DFT results

When the Y–Mg complex (Y_Hf–Mg_Hf) in m-hafnium oxide is calculated with DFT-HSE06, the net spin magnetic moment m_s at defect charge 0 is 1 μB, the net spin magnetic moment m_s at defect charge -1 is 0 μB and the net spin magnetic moment m_s at defect charge -3 is 0 μB.